{"compound": "cubic NiPd3", "space_group": "Pm-3m, #221", "method": "r²SCAN", "formation energy relative to the convex hull [meV atom⁻¹]": 51, "E_coh [eV/atom]": 4.21, "total density of states (TDOS) at EF [per eV per atom]": 1.29, "unenhanced Sommerfeld coefficient γ [mJ/(mol K²)]": 12.12, "D_calc [g/cm^3]": 11.2}
{"compound": "cubic ScVRu2", "space_group": "Fm-3m, #225", "method": "r²SCAN", "formation energy relative to the convex hull [meV atom⁻¹]": 21, "E_coh [eV/atom]": 5.82, "total density of states (TDOS) at EF [per eV per atom]": 0.19, "unenhanced Sommerfeld coefficient γ [mJ/(mol K²)]": 1.80, "D_calc [g/cm^3]": 8.48}